* Ga2Ti2Mg in P4/mbm: r2SCAN meta-GGA unit cell volume (Z = 2) 168.3 Å³
* NiNaCsF4 in I4mm: DFT (PBEsol) unit cell volume 237.0 Å³, number of formula units Z 2